Computed values

Na2Li2BaP2 [R-3m] by r2SCAN+D3(BJ)-ATM => volume 21.9 Å³ per atom